Simulation summary

1. Mo3HfN4 (Pm-3m): SOGGA unit cell volume 81.32 Å³, number of atoms in the cell 8